Simulation summary

| formula | symmetry | system | method | AMSET hole drift mobility at T = 600 K [cm2/V·s] | hole mobility μh at 600 K along the second-highest-mobility axis (AMSET) [cm2/V·s] | Fröhlich scattering fraction for holes in the impurity-free crystal at 600 K [%] | intrinsic hole–polar-phonon scattering rate at 600 K [per ps] | μp from AMSET at 600 K and 10¹⁹ holes/cm³ [cm2/V·s] | σ (p = 10¹⁹ cm⁻³, 600 K, AMSET) [S/cm] |
|---|---|---|---|---|---|---|---|---|---|
| S4Sn5Te | Cmc2_1 | temperature: 600, bands: hse06, carriers: holes, doping: 19 | AMSET without the carriers' screening of phonons (r2SCAN's bands fitted to HSE06's, with spin-orbit coupling) | 40 | 32 | 87 | 105.5 | 35 | 57 |
| CdGaSbTe | Pca2_1 | temperature: 600, bands: hse06, carriers: holes, doping: 19 | AMSET without the carriers' screening of phonons (r2SCAN's bands fitted to HSE06's, with spin-orbit coupling) | 53 | 52 | 92 | 57.5 | 43 | 69 |